DFT results

Calculations on hexagonal LaMg₂ZnP₃ (P6₃/mmc) with strained cells' levels (r²SCAN, without spin-orbit coupling) yield a holes' deformation potential of 3.0 eV.
Calculations on K3HTe (Pm-3m) (temperature: 900, bands: hse06, carriers: holes, doping: 19) with strained cells' levels (r²SCAN, without spin-orbit coupling) yield a holes' deformation potential of 2.2 eV.
Calculations on cubic NbFeSb (F4̄3m) with strained cells' levels (r²SCAN, without spin-orbit coupling) yield a holes' deformation potential of 1.4 eV.